Calculated properties

1. C14H14BrNO5 (P2_1, monoclinic): r2SCAN+rVV10 electron effective mass along b 6.5 m_0
2. La3Ru2Cu4 (C2/m, monoclinic), (001) facet, 8.0 Å film: optB88-vdW surface energy per unit area 1.12 J m⁻²
3. Na3Sr3AsSb2 (P-62m, hexagonal), on the lattice of Na3Ba3AsSb2: HSE06 hybrid DFT avg. NN distance r_NN 3.265 Å, mean distance d_avg of the 11 nearest atoms from the Sr site 3.723 Å
4. Fdd2 Ba3P4(110) on I-42d AgAlS2(101): r2SCAN+rVV10 work of separation (WoS) 1.05 J m⁻², minimum atom–atom distance between film and substrate 2.40 Å, interface dipole -1.51 eV
5. Tl2Cu2AuBr6 (P-1, triclinic): r2SCAN+rVV10 ΔE_f -0.50 eV/atom
6. CeAcB12 (P4/mmm): r2SCAN meta-GGA absolute local spin moment on Ce including SOC 0.99 μ_B
7. La3Au3Bi4 (I-43d, cubic), conduction electrons: r2SCAN + SOC (remark: The undoped crystal's own electrons and holes change the coefficient by 10 μV/K or more up to 10¹⁹ per cm³ at 600 K and up to 10²⁰ at 900 K, and the second set's often at heavier doping and lower temperature too. Those values hang on the gap, and on giving electrons and holes the same relaxation time. r2SCAN usually makes a gap too narrow. HSE06 gives these bands a gap of 0.49 eV) peak thermoelectric power factor per relaxation time at room temperature for a thermopower magnitude of 100 μV/K or more 12 ×10¹⁰ W/(m K² s)
8. KCrAs2OSe6 (C2): r2SCAN+rVV10 shifted to the HSE06 gap static refractive index n(0) 2.57, high-frequency dielectric constant ε_∞ 6.61, optical constant n at 589 nm 3.10, long-wavelength Δn 0.240, birefringence at a wavelength of 589 nm 0.458, energy at which direct absorption first reaches 1 per micrometre 2.05 eV
9. Si0.63La0.37O1.28N0.36 glass: r2SCAN meta-GGA (remark: a learned potential made the glass) zero-frequency dielectric constant 13.192
10. In3Al2SbTe6 (C2/m, monoclinic): DFT (PBEsol) volume per atom 28.5 Å³/atom
11. Na4MnCr3Se8 (R-3m): r2SCAN + SOC magnetocrystalline anisotropy constant 0.11 MJ/m³, MAE 0.059 meV per magnetic atom, magnetic anisotropy field H_K 0.63 T, magnetic hardness parameter 0.83, theoretical (BH)_max 41 kJ/m³, spin contribution to the magnetization 0.45 T
12. ZrCrP (P4/nmm, tetragonal): r2SCAN meta-GGA stiffness coefficient c11 245 GPa, stiffness coefficient c12 120 GPa, stiffness coefficient c13 69.4 GPa, stiffness coefficient c33 260 GPa, stiffness coefficient c44 105 GPa, stiffness coefficient c66 134 GPa
13. Y6NiIn2 (P-62m, hexagonal): r2SCAN meta-GGA compression modulus 57 GPa
14. B2 RuGa (Pm-3m, cubic): r2SCANh spin magnetic moment μ_S on the ruthenium atom 0.34 μ_B
15. Ti4Mo3 (R-3, rhombohedral): r2SCAN meta-GGA compression modulus 167 GPa
16. oxovanadium(V) phosphate (C2/c, monoclinic): r2SCAN meta-GGA m_e* (5° from [001]) 0.63 m_0, conduction-band effective mass 5° off the bc-plane normal 1.5 m_0, electron effective mass along b 5.7 m_0
17. TiN(001) deposited on CaZrO3(001) (orthorhombic perovskite type): r2SCAN+rVV10 vertical distance across the interface 2.06 Å
18. BaMoO3(111)/VNi3(112): r2SCAN+rVV10 work of separation (WoS) 3.14 J m⁻², minimum atom–atom distance between film and substrate 2.26 Å, contact potential V_c -1.20 eV
19. RbNiPdF6 (C2, monoclinic): r2SCAN+U electron effective mass along a direction 20° from [101] 21 m_0, electron effective mass along b 22 m_0
20. MoIrGa (F-43m, cubic): r2SCAN+rVV10 ΔE_f -0.28 eV/atom
21. MgPb2S3 (Immm): TASK electron band mass 0.30 m_0
22. Sc4ZrPd (P4/mmm, tetragonal): r2SCAN meta-GGA ρ × λ (worst axis) 41.8 ×10⁻¹⁶ Ω m²
23. LaTaO4(100)/RbNdO2(10-14): r2SCAN+rVV10 work of separation (WoS) 1.16 J m⁻², minimum atom–atom distance between film and substrate 2.27 Å, interface dipole 0.82 eV
24. rubidium orthosilicate (C2/c, monoclinic): HSE06 hybrid DFT calculated band gap E_g 4.15 eV